Stillinger-Weber (force field) predicts that Hg4Te3Se (space group P-43m) has a unit cell volume of 258.0 Å³ and a number of formula units Z of 1. DFT (PBEsol) gives double perovskite barium indium tantalate a unit cell volume of 565.7 Å³, a number of formula units Z of 4 and a volume per atom of 14.14 Å³. PET-OMat-S+D3(BJ) (machine-learned potential) gives monoclinic Mg<sub>5</sub>PbSSe<sub>4</sub>Te (space group Cm) a unit cell volume of 676.4 Å³ and a number of atoms in the cell of 24. r2SCAN meta-GGA predicts that Zr10Pb3Bi3 (space group P-62m) has a unit cell volume (16 atoms) of 379.7 Å³. rev-vdW-DF2 gives orthorhombic Sr(OH)<sub>2</sub> (strontium hydroxide) (space group Pnma) a unit cell volume of 232.4 Å³ and a number of atoms in the cell of 20. DFT-LDA gives CuAu-ordered AlGaN2 (space group P-4m2) a unit cell volume of 43.57 Å³ and a number of formula units Z of 1. DFT (PBEsol) gives monoclinic AsIn<sub>4</sub>P<sub>2</sub>Sb (space group Cm) a unit cell volume of 451.9 Å³, a number of formula units Z of 2 and a volume per atom of 28.25 Å³. r2SCAN meta-GGA predicts that trigonal CN<sub>2</sub>O<sub>2</sub>Sm<sub>2</sub> (space group P-3m1) has a unit cell volume (7 atoms) of 104.9 Å³ and a volume per atom of 14.99 Å³.